Calculated properties

| formula | symmetry | functional | remark | result |
|---|---|---|---|---|
| tetragonal ordered Ba1.5Sr1.5PbS | P-4m2 | PET-OMat-S (machine-learned potential) | - | unit cell volume 410.4 Å³; number of atoms in the cell 10 |
| Fe2TeSO8F2 | C2 | GGA-PBEsol | not the ground state | volume of the conventional unit cell 361.6 Å³; number of formula units Z 2; volume per atom 12.91 Å³ |
| monoclinic Pt2Pd3 | C2/m | EAM (force field) | - | conventional cell volume 146.7 Å³; number of formula units Z 2; volume per atom 14.67 Å³ |
| monoclinic MgAgInTe3 | Cm | PET-OMat-S (machine-learned potential) | - | volume of the conventional unit cell (Z = 2) 419.4 Å³; volume per atom 34.95 Å³ |
| In2GaP2Sb | P3m1 | PET-OMat-S (machine-learned potential) | - | volume of the conventional unit cell (Z = 1) 166.2 Å³ |
| monoclinic InSb2Se3 | C2/m | r2SCAN+rVV10 | - | conventional cell volume (Z = 4) 710.6 Å³; volume per atom 29.61 Å³ |
| orthorhombic NaTi2N3 | Cmc2_1 | r²SCAN | - | unit-cell volume (24 atoms) 322.8 Å³ |
| rhombohedral Ti2CN | R-3m | GGA-PBEsol | - | unit cell volume (hexagonal axes) 115.0 Å³; number of atoms in the cell 12 |
| orthorhombic TaPtSi | Pnma | DFT-LDA | - | volume of the conventional unit cell 176.0 Å³; number of formula units Z 4 |
| CsCl-type PdIn | - | rSCAN | - | cell volume V 34.91 Å³; number of formula units Z 1 |
| trigonal ordered Hg0.75Zn0.25Se0.5Te0.5 | P3m1 | SCAN | - | volume of the unit cell (8 atoms) 240.8 Å³ |
| SiPdGe | P4/nmm | PW91 | - | cell volume V 102.4 Å³; number of formula units Z 2; volume per atom 17.06 Å³ |
| tetragonal ThNBr | P4/nmm | optB86b-vdW | - | volume of the conventional unit cell 126.3 Å³; number of formula units Z 2 |
| orthorhombic K2NiP | Cmcm | r²SCAN | - | conventional cell volume (Z = 4) 406.7 Å³ |
| hexagonal La8RuIn3 | P6_3mc | r²SCAN | - | unit cell volume 767.5 Å³; number of atoms in the cell 24 |
| hexagonal CdIn2SnO6 | P-6m2 | PBE+D3(BJ) | - | cell volume (Z = 1) 141.1 Å³; volume per atom 14.11 Å³ |